Computed values

[B3LYP] BeZn8In7P8S8 (space group R3m, #160): net moment = 0.00 μB/formula unit
[hybrid DFT (HSE06)] KDyO2 (space group R-3m, #166) (remark: other calculations of this phase find no net moment): magnetic moment = 5.0 μB/formula unit
[HSEsol] Ag16BiGa7Al8Se32 (space group I-4, #82): magnetic moment per formula unit = 0.00 μB
[DFT (r2SCAN)] CsAl3Ge3O11 (space group P21, #4): magnetic moment per formula unit = 0.00 μB
[DFT (r2SCAN)] KTa(BO3)2 (space group R-3): net magnetic moment = 0.00 μB per formula unit
[r2SCAN+rVV10] CoTaTe5 (space group Cmcm, #63): magnetic moment = 0.00 μB per formula unit
[r2SCAN+rVV10] CdSnO3 (space group Pnma): magnetic moment = 0.00 μB/formula unit
[r2SCAN+rVV10] Ag6V2F9 (space group P3, #143): net moment per formula unit = 3.43 μB
[optB86b-vdW] BeBi (space group Pmma): total magnetic moment = 0.00 μB per formula unit
[r2SCAN0] C14 HfMn2 (remark: in its own antiferromagnetic order): total magnetic moment = 0.00 μB per formula unit
[hybrid DFT (HSE06)] NaCuC2O4 (space group P-1, #2): magnetic moment = 0.00 μB per formula unit
[DFT (r2SCAN)] Hf2GeSb (space group P63/mmc, #194): total spin moment = 0.00 μB per formula unit